ordered Ga0.5Al0.5Sb(110) surface (No. 122), t_film = 13.0 Å by DFT (LDA) (remark: doubtful: it includes the strain energy of another functional's geometry) -> γ_surf 0.69 J/m²
BaMg5Zn2(121) surface (No. 71) by DFT (r2SCAN) -> γ_surf 0.72 J/m²
MgAgCuIn(110) surface (No. 216), t_film = 4.6 Å by DFT-PBEsol -> γ_surf 0.85 J/m²
MoAgAsS(0001) surface (No. 156) by r2SCAN+rVV10 (remark: may be polar) -> γ_surf 1.00 J/m²